Calculations on Pb7Bi4Te13 (space group P-1) (temperature: 600, bands: hse06, carriers: electrons, doping: 19) with perturbation theory (r²SCAN) yield an electronic permittivity, as AMSET was given it of 23.9.
With perturbation theory (r²SCAN), we obtain for KSnSb (space group P3m1) (temperature: 600, bands: hse06, carriers: electrons, doping: 19) an electronic permittivity, as AMSET was given it of 10.1.
Calculations on Rb2In6As4Se (space group Fmm2) (temperature: 600, bands: hse06, carriers: holes, doping: 19) with perturbation theory (r²SCAN) yield an electronic permittivity, as AMSET was given it of 11.9.
With perturbation theory (r²SCAN), we obtain for Hf2ZrN4 (space group C2/m) (temperature: 600, bands: hse06, carriers: electrons, doping: 19) an electronic permittivity, as AMSET was given it of 8.8.